DFT results

At the EAM (force field) level, TiCoNiAl in F-43m shows a unit cell volume of 221.9 Å³ and a number of formula units Z of 4.
According to PBE0, antiperovskite Sr3GeO in Pnma has a unit cell volume (Z = 4) of 516.0 Å³ and a volume per atom of 25.80 Å³.